Task: estimate the r²SCAN result for tetragonal VMn7C2 [#123].
Answer: unit cell volume 126.1 Å³, number of atoms in the cell 10 and volume per atom 12.61 Å³

Task: estimate the r²SCAN result for monoclinic HfTaNiP [#11].
Answer: unit cell volume (Z = 2) 120.9 Å³ and volume per atom 15.11 Å³

Task: estimate the r²SCAN result for monoclinic Cu3AsS3 [#15].
Answer: unit cell volume (56 atoms) 990.6 Å³ and volume per atom 17.69 Å³

Q: What does GGA-PBEsol give for orthorhombic Zr2Cu4SiGe3 [#38] (remark: doubtful: it relaxed to a cell whose proportions differ from the given one's by over 8%)?
A: The unit cell volume is 297.0 Å³ and the number of atoms in the cell is 20.

Q: What does PET-OMAD-S (machine-learned potential) give for tetragonal Ti2MoCN2 [#139]?
A: The unit cell volume (12 atoms) is 115.8 Å³.

Task: estimate the PET-OMAD-S (machine-learned potential) result for rhombohedral BaSrPI [#160].
Answer: unit cell volume (hexagonal axes) 432.2 Å³ and number of atoms in the cell 12

Task: estimate the r²SCAN result for rhombohedral Hf3MnFe8 [#160].
Answer: unit cell volume (hexagonal axes) 504.7 Å³ and number of formula units Z 3

Task: estimate the GGA-PBEsol result for tetragonal ordered Cd0.6Hg0.4Se [#119].
Answer: unit cell volume (20 atoms) 571.3 Å³

Task: estimate the PET-MAD-S 1.6 (machine-learned potential) result for fcc iridium [#225].
Answer: unit cell volume (4 atoms) 57.18 Å³ and volume per atom 14.29 Å³

Q: What does HSE give for rhombohedral cadmium orthotellurate [#146]?
A: The unit cell volume (hexagonal axes) is 388.2 Å³ and the number of formula units Z is 3.

Q: What does MACE-MPA-0 (machine-learned potential) give for ZnY2O4 [Cmcm]?
A: The unit cell volume is 383.0 Å³ and the number of atoms in the cell is 28.

Task: estimate the optB88-vdW result for monoclinic Zn2CdGe3As6 [#5].
Answer: unit cell volume (24 atoms) 602.9 Å³

Task: estimate the r²SCAN result for rhombohedral RuIr [#166].
Answer: unit cell volume (hexagonal axes) 332.4 Å³ and number of atoms in the cell 24

Task: estimate the MACE-MPA-0 (machine-learned potential) result for HfTiSn2O8 [P3m1].
Answer: unit cell volume 345.5 Å³ and number of atoms in the cell 12

Q: What does r²SCAN give for cubic LiVIr2 [#225]?
A: The unit cell volume (Z = 4) is 203.5 Å³ and the volume per atom is 12.72 Å³.

Q: What does r²SCAN give for hexagonal ZrCoGa [#189]?
A: The unit cell volume is 137.5 Å³ and the number of atoms in the cell is 9.

Task: estimate the r²SCAN result for fluorite calcium fluoride.
Answer: unit cell volume 160.9 Å³, number of formula units Z 4 and volume per atom 13.41 Å³

Q: What does r²SCAN give for orthorhombic TiW3 [#40]?
A: The unit cell volume is 258.6 Å³, the number of atoms in the cell is 16 and the volume per atom is 16.16 Å³.

Task: estimate the HSE result for tetragonal CoAuSn4 [#123].
Answer: unit cell volume (Z = 1) 131.7 Å³

Task: estimate the r²SCAN result for BaAgF6 [R-3m].
Answer: unit cell volume (hexagonal axes, 24 atoms) 352.3 Å³

Task: estimate the WC result for B-Ta2O5 [C2/c].
Answer: unit cell volume 332.9 Å³ and number of formula units Z 4

Task: estimate the PET-OMat-S (machine-learned potential) result for trigonal ditantalum silicide [#164].
Answer: unit cell volume (Z = 1) 53.27 Å³

Task: estimate the SevenNet-l3i5 (machine-learned potential) result for orthorhombic silica [#62].
Answer: unit cell volume (Z = 4) 105.1 Å³

Q: What does SevenNet-0 (machine-learned potential) give for trigonal Ga2Al2P3N [#156]?
A: The unit cell volume (8 atoms) is 148.2 Å³.

Q: What does r2SCAN+U give for rhombohedral CaFeO2 [#166]?
A: The unit cell volume (hexagonal axes, 12 atoms) is 140.9 Å³.

Task: estimate the PET-OMat-S (machine-learned potential) result for tetragonal InAlNSb [#115].
Answer: unit cell volume (8 atoms) 164.6 Å³

Q: What does r²SCAN give for orthorhombic BaMgAuAl2 [#44]?
A: The unit cell volume (10 atoms) is 243.7 Å³ and the volume per atom is 24.37 Å³.

Task: estimate the r²SCAN result for tetragonal FeZn2 [#141].
Answer: unit cell volume (24 atoms) 312.1 Å³

Q: What does DFT-LDA give for orthorhombic CdSn5Se6 [#35]?
A: The unit cell volume is 618.4 Å³ and the number of formula units Z is 2.

Task: estimate the r²SCAN result for orthorhombic YHf3Ir2 [#26].
Answer: unit cell volume 250.7 Å³ and number of formula units Z 2

Task: estimate the vdW-DF3-opt2 result for Ba2Ga [I4/mmm].
Answer: unit cell volume (6 atoms) 246.1 Å³

Q: What does r2SCAN+U give for rhombohedral CoCr2O7 [#167]?
A: The unit cell volume (hexagonal axes, Z = 6) is 958.2 Å³.